According to DFT (r2SCAN), tetragonal Ce2PoO2 (No. 139) has a net moment of 0.4 μB/atom.

At the DFT (r2SCAN) level, Ni9RhPt2 (P4/mmm) shows a net moment of 0.8 μB/atom.

At the DFT (r2SCAN) level, rhombohedral La6TaO12 (No. 148) shows a net moment of 0.1 μB/atom.

At the DFT (r2SCAN) level, NiRhAs (P4/nmm) shows a net moment of 0.0 μB/atom.